1. monoclinic C16H14K2N6O5 (C2): r2SCAN+rVV10 exfoliation energy (E_exf) 12.8 meV/Å^2, energy per atom required to isolate a layer from the bulk 8 meV per atom, ionization potential of the 2D sheet 5.42 eV, χ (monolayer) 1.99 eV
2. tetragonal Zr3CsTe2 (P4/nmm): rev-vdW-DF2 exfoliation energy (E_exf) 10.8 meV/Å^2